DFT results

| Compound | Symmetry | Method | Remark | Result |
|---|---|---|---|---|
| dimanganese arsenide | P4/nmm | hybrid DFT (HSE06) | doubtful | unit cell volume 106.6 Å³; number of formula units Z 2 |
| LiAlGeO4 | P4122 | r²SCANh | - | unit cell volume 258.2 Å³; number of formula units Z 4 |
| intermetallic PdAgZnCd | F-43m | optB88-vdW | - | unit cell volume (Z = 4) 274.9 Å³ |
| Ru2IrSi3 (ruthenium iridium silicide) | P4/mmm | DFT (LDA) | - | unit cell volume (6 atoms) 75.18 Å³ |
| Ca2Pt3O8 (calcium platinum oxide) | R-3m | DFT (r2SCAN) | - | unit cell volume (hexagonal axes, 39 atoms) 515.2 Å³ |
| SnSb3 (tin antimonide) | R-3m | SevenNet-0 (machine-learned potential) | - | unit cell volume (hexagonal axes, 24 atoms) 768.0 Å³; volume per atom 32.00 Å³ |
| NaInGeS4 | I-4 | hybrid DFT (HSE06) | - | unit cell volume 378.3 Å³; number of atoms in the cell 14; volume per atom 27.02 Å³ |
| LaAuAs (lanthanum gold arsenide) | P63/mmc | DFT (r2SCAN) | - | unit cell volume 143.4 Å³; number of formula units Z 2 |
| hcp Ru | P63/mmc | GFN1-xTB (tight binding) | - | unit cell volume 28.13 Å³; number of atoms in the cell 2 |
| LaRuCoAs2 (lanthanum ruthenium cobalt arsenide) | I-4m2 | BLYP | - | unit cell volume 200.6 Å³; number of atoms in the cell 10 |
| Ga3As2Sb | P3m1 | WC | - | unit cell volume (6 atoms) 149.1 Å³; volume per atom 24.85 Å³ |
| Al4SeS3Te2 | Cm | PET-OMAD-S+D3(BJ) (machine-learned potential) | - | unit cell volume 482.1 Å³; number of atoms in the cell 20; volume per atom 24.10 Å³ |
| CrSi3 (chromium silicide) | C2/m | DFT (r2SCAN) | - | unit cell volume 2312 Å³; number of atoms in the cell 160; volume per atom 14.45 Å³ |
| MgHg2Zn2Se5 (magnesium mercury zinc selenide) | Imm2 | PET-OMAD-S (machine-learned potential) | - | unit cell volume 511.4 Å³; number of formula units Z 2 |
| filled skutterudite NdFe4Sb12 | - | DFT (r2SCAN) | - | unit cell volume (Z = 2) 772.5 Å³ |
| PtIr2Si2 (platinum iridium silicide) | P-3m1 | TM | - | unit cell volume (5 atoms) 71.49 Å³ |
| α-silver aluminate | - | DFT-PBEsol | - | unit cell volume (hexagonal axes, Z = 3) 131.5 Å³; volume per atom 10.96 Å³ |
| Zr2Pd2AlSb (zirconium palladium aluminum antimonide) | I-42d | DFT-PBEsol | - | unit cell volume (24 atoms) 484.3 Å³ |
| La2Si (lanthanum silicide) | P-62m | DFT (r2SCAN) | - | unit cell volume 265.0 Å³; number of atoms in the cell 9 |
| barium oxide | P63/mmc | DFT-PBE | - | unit cell volume (4 atoms) 102.4 Å³; volume per atom 25.59 Å³ |
| SrCaAl2O6 (strontium calcium aluminum oxide) | P4/mmm | CHGNet 0.3.0 (machine-learned potential) | - | unit cell volume 109.0 Å³; number of atoms in the cell 10; volume per atom 10.90 Å³ |
| bismuth sulfoiodide | Pnma | DFT-PBE | - | unit cell volume (12 atoms) 421.6 Å³; volume per atom 35.13 Å³ |
| Cs2BaCd2S4 (cesium barium cadmium sulfide) | C2/m | DFT (r2SCAN) | - | unit cell volume 585.6 Å³; number of formula units Z 2 |
| Li5Ni3N3 (lithium nickel nitride) | P-62m | DFT (r2SCAN) | - | unit cell volume (Z = 1) 125.1 Å³ |